Computed values

crystal, space group, method, remark, result
tetragonal lithium palladium iodide (Li₂PdI₆), "I4/mmm, no. 139", MACE-MPA-0 (machine-learned potential), doubtful: it relaxed to a cell whose proportions differ from the given one's by over 8%, unit cell volume 641.6 Å³; number of atoms in the cell 18
orthorhombic intermetallic TaNbSn, "Cmcm, no. 63", r2SCAN, -, unit cell volume 227.2 Å³; number of formula units Z 4
rhombohedral TiTaCAl, "R3m, no. 160", PBE, -, "unit cell volume (hexagonal axes, Z = 3) 171.9 Å³"
orthorhombic yttrium scandium bismuth selenide (Y₂Sc₂BiSe₃), "Cmmm, no. 65", PBEsol, -, unit cell volume 370.4 Å³; number of atoms in the cell 16
tetragonal mercury zinc telluride (HgZnTe₂), "I4̄2d, no. 122", PBEsol, -, unit cell volume 495.0 Å³; number of formula units Z 4
hexagonal calcium antimonide (Ca₅Sb₃), "P6₃/mcm, no. 193", r2SCAN+rVV10, -, unit cell volume (Z = 2) 488.0 Å³
Pb3Br2F4, P-3m1, r2SCAN+rVV10, -, unit cell volume (Z = 1) 205.5 Å³; volume per atom 22.83 Å³
BN, Fmm2, rVV10, -, unit cell volume 73.36 Å³; number of atoms in the cell 8
orthorhombic In₂B₄As₃P₃, "Amm2, no. 38", PBE+D3(BJ), -, unit cell volume 432.7 Å³; number of formula units Z 2
rhombohedral intermetallic Ba₄Cd₃Sn, "R3̄m, no. 166", r2SCAN, -, unit cell volume (hexagonal axes) 919.2 Å³; number of formula units Z 3
tetragonal thallium palladium tin sulfide (Tl₂PdSnS₄), "I4/mcm, no. 140", r2SCAN+rVV10, -, unit cell volume (32 atoms) 782.7 Å³
tetragonal rubidium lanthanum bromide (RbLa₂Br₅), "I4/mcm, no. 140", r2SCAN+rVV10, -, unit cell volume (32 atoms) 998.7 Å³